DFT results

formula	symmetry	functional	remark	magnetic moment per formula unit [μB]
rock-salt lead selenide	-	rev-vdW-DF2	-	0.00
Ni(CN)2	Fmm2	r2SCAN meta-GGA	-	0.00
Fe2Co2Al7	C2/m	r2SCAN meta-GGA	-	5.05
chlorine monofluoride	Cmc21	rev-vdW-DF2	-	0.00
Ba2Sb2O7	Imma	r2SCAN meta-GGA	-	0.00
LaBr3(ClO2)2	P2/m	r2SCAN+rVV10	-	0.00
HgZrO3	C2/m	r2SCAN+D4	-	0.00
HfVS2Se2	Pm	r2SCAN meta-GGA	another spin order may be lower	1.08